Computed values

When KFeO3 (Pm-3m) is calculated with r2SCAN meta-GGA, the net moment is 4.33 μB/formula unit.
When Cs2Sb2TeSe3 (P-1) is calculated with r2SCAN+rVV10, the net moment is 0.00 μB/formula unit.
We ran r2SCAN meta-GGA on the lanthanum iridium oxide La6IrO12 (R-3, rhombohedral) and found that its net moment is 0.00 μB/formula unit.
When the barium rhodium boride BaRh3B2 (P6/mmm, hexagonal) is calculated with r2SCAN meta-GGA, the net moment is 0.00 μB/formula unit.